Computed values

At the r2SCAN+rVV10 level, monoclinic Ba<sub>4</sub>SI<sub>4</sub> in C2/m, no. 12 shows an unscreened free-electron (Drude) plasma energy of 2.24 eV, a lowest bare plasma energy over all polarisations of 1.29 eV, an energy of the lowest plasmon mode of 1.62 eV, a transparency window width above the plasmon energy of 2.70 eV, an absorptance averaged over the solar spectrum in the opaque limit of 72 % and a VLT (10 nm film) of 92 %.
According to r2SCAN+rVV10 shifted to the HSE06 gap, monoclinic KNaCeSe<sub>3</sub> (potassium sodium cerium selenide) in P2<sub>1</sub>/m, no. 11 has a refractive index for 589 nm light polarised at an angle of 40° to the a-axis of 2.80, a refractive index n<sub>b</sub> at 589 nm of 3.18 and a RI at 589 nm (42° from the c axis) of 3.63.
According to r2SCAN, orthorhombic ThCrB<sub>4</sub> (thorium chromium boride) in Pbam, no. 55 has a 2p orbital population per B atom (occupied states) of 2.4 and a B 2p-band center vs. E<sub>F</sub> (occupied states) of -4.31 eV.
At the r2SCAN level, tetragonal SrIrIn<sub>6</sub> intermetallic in P4/mmm, no. 123 shows an avg. Bader charge (Sr) of 1.38 e, an avg. Bader charge (Ir) of -1.34 e and an avg. Bader charge (In) of -0.01 e.
According to r2SCAN+rVV10, rhombohedral AlGeTe in R-3m, no. 166 (at 600 K) has a cubic anharmonic force as a percentage of the harmonic force at classical thermal displacements of 23, a % of heat-carrying phonon scattering from 4ph processes of 20 and a coherence contribution to lattice thermal conductivity in percent of 1.
At the r2SCAN+rVV10 with HSE06 band edges level, a missing lead atom (VPb) in beta-PbO in Pbcm, no. 57 (in the growth that favours it most) shows an E<sub>f</sub>(q = +3, E<sub>F</sub> = E<sub>VBM</sub>) of 0.48 eV, an E<sub>f</sub>(q = 0, E<sub>F</sub> = E<sub>VBM</sub>) of 3.10 eV and an E<sub>f</sub>(q = -2, E<sub>F</sub> = E<sub>VBM</sub>) of 4.55 eV.
At the r2SCAN level, Nb4FeP in P4/mcc shows a maximum local moment m<sub>max</sub> of 1.83 μ_B, a spontaneous magnetization of 0.16 T, an absolute spin polarisation at the Fermi level of 1 % and an energetic preference for ferromagnetism over the lowest-lying alternative ordering of 17 meV per magnetic atom.
According to HSE06, tetragonal Pb<sub>4</sub>HgSe<sub>5</sub> (lead mercury selenide) in I4/mmm, no. 139 has a bandgap calculated with spin–orbit coupling (SOC) of 0.00 eV.
At the PBEsol level, hexagonal SrPdSb (strontium palladium antimonide) in P6<sub>3</sub>/mmc, no. 194 shows a density of states within about 0.4 eV of the Fermi energy of 0.695 states/eV per atom, a modulus of rigidity (Hill average) of 25.30 GPa, a Young's modulus (Voigt–Reuss–Hill average) of 66.67 GPa, a second-order elastic constant C<sub>11</sub> of 127.5 GPa, a second-order elastic constant C<sub>12</sub> of 81.86 GPa and a second-order elastic constant C<sub>13</sub> of 31.62 GPa.
According to PBEsol, trigonal TiSi<sub>3</sub>C<sub>4</sub> in P3m1, no. 156 (at 7.5 GPa) has a minimum optical phonon frequency ω<sub>min</sub> at the Γ point (imaginary modes negative) of 98.70 cm^-1, a Tr(κ<sub>L</sub>)/3 at 300 K of 130.9 W/m·K, an in-plane (⊥ c) lattice thermal conductivity at 300 K of 172.7 W/m·K, a κ<sub>L</sub> along the c axis at 300 K of 47.21 W/m·K and an average lattice thermal conductivity of the isotopically pure crystal at 300 K of 148.7 W/m·K.
At the r2SCAN level, Ti7TaN8 in Fm-3m shows an ε<sub>2</sub> at 0.5 eV excluding the intraband (Drude) term of 32, an ε<sub>2</sub> at 0.75 eV excluding the intraband (Drude) term of 13, an ε<sub>2</sub> at 1 eV excluding the intraband (Drude) term of 6.1, an ε<sub>2</sub> at 1.25 eV excluding the intraband (Drude) term of 4.4, an ε<sub>2</sub> at 1.5 eV excluding the intraband (Drude) term of 2.8 and an ε<sub>2</sub> at 2 eV excluding the intraband (Drude) term of 1.6.
At the PET-OMat-S (machine-learned potential) level, tetragonal MgHfZrPd intermetallic in P4mm, no. 99 shows a minimum optical phonon frequency ω<sub>min</sub> at the Γ point (imaginary modes negative) of 110.9 cm^-1.
According to r2SCAN, rhombohedral Li<sub>6</sub>TlNbO<sub>6</sub> (lithium thallium niobium oxide) in R-3m, no. 166 has a calculated minimum direct band gap with spin-orbit coupling of 3.69 eV.
At the r2SCAN level, tetragonal Sc<sub>2</sub>RhGa<sub>8</sub> intermetallic in P4/mmm, no. 123 shows a principal EFG component V<sub>zz</sub> at the Sc site of -0.44 ×10²¹ V/m², a quadrupole asymmetry parameter for scandium of 0.00, a Sc quadrupolar coupling magnitude of 2.32 MHz, a highest-frequency Sc NQR line of 0.496 MHz, a principal EFG component V<sub>zz</sub> at the Rh site of 0.53 ×10²¹ V/m² and a quadrupole asymmetry parameter for rhodium of 0.00.
At the r2SCAN level, tetragonal LaAg<sub>2</sub>Al<sub>2</sub> intermetallic in I4/mmm, no. 139 (at 3 GPa) shows a minimum optical phonon frequency ω<sub>min</sub> at the Γ point (imaginary modes negative) of 67.79 cm^-1.
At the r2SCAN+rVV10 level, trigonal RbSrErBr<sub>6</sub> (rubidium strontium erbium bromide) in P-31c, no. 163 shows an electron DOS mass m<sub>de</sub> of 7.8 m₀, a conduction band effective density of states N<sub>c</sub> at 300 K of 5.5e+20 per cm³, a spacing of the two lowest CBs of 0.00 eV, a hole mass of 5.1 m₀, a valence-band density-of-states effective mass of 11 m₀ and an effective density of states in the valence band at 300 K of 9e+20 per cm³.
At the r2SCAN level, UNpO5 in C2/c shows an electron DOS mass m<sub>de</sub> of 8.2 m₀, a conduction band effective density of states N<sub>c</sub> at 300 K of 5.9e+20 per cm³, an energy separation to the next conduction band of the same spin of 0.00 eV, a valence-band density-of-states effective mass of 34 m₀, an effective density of states in the valence band at 300 K of 4.9e+21 per cm³ and a ΔE to next VB (same spin) of 0.00 eV.
According to r2SCAN with HSE06's shift, a-Se<sub>0.62</sub>Si<sub>0.28</sub>Ga<sub>0.1</sub> (remark: a learned potential made the glass) has a refractive index n at λ = 1550 nm of 2.298.
According to HSE06, Al5As4Sb in I-4 has a unit cell dimension a of 9.123 Å, a c lattice constant of 5.773 Å, a crystallographic density D<sub>x</sub> of 3.845 g/cc, an average nearest-neighbor distance of 2.479 Å, a shortest As–X distance (X in the first shell) of 2.460 Å and a largest As–ligand distance in the first coordination shell of 2.473 Å.
According to r2SCAN, monoclinic Y<sub>6</sub>Si<sub>2</sub>AsS<sub>3</sub> in C2/m, no. 12 has a real part of the dielectric function at 633 nm of 4.9 and an imaginary part of the dielectric constant at a wavelength of 633 nm of 9.1.
At the MACE-MPA-0 (machine-learned potential) level, Ba4BiO6 in R-3c (-2.4% biaxial strain in the (10-10) plane) shows a V/N of 19.3 Å³/atom.
At the r2SCAN+rVV10 level, triclinic C<sub>15</sub>H<sub>15</sub>N<sub>5</sub>O<sub>3</sub>Zn in P-1, no. 2 shows an electron DOS mass m<sub>de</sub> of 9.9 m₀, a conduction band effective density of states N<sub>c</sub> at 300 K of 7.9e+20 per cm³, a spacing of the two lowest CBs of 0.06 eV, a hole mass of 25 m₀, a valence-band density-of-states effective mass of 11 m₀ and an effective density of states in the valence band at 300 K of 9.1e+20 per cm³.
According to r2SCAN, Y2CrZnAs2O2 in P-4m2 has a principal EFG component V<sub>zz</sub> at the Y site of 8.10 ×10²¹ V/m², a quadrupole asymmetry parameter for yttrium of 0.01, a principal EFG component V<sub>zz</sub> at the Cr site of 1.37 ×10²¹ V/m², a quadrupole asymmetry parameter for chromium of 0.00, a Cr quadrupolar coupling magnitude of 4.97 MHz and a highest-frequency Cr NQR line of 2.49 MHz.
At the PBEsol level, CsAgRuBr5Cl in P1 shows an avg. NN distance (Br) of 2.468 Å.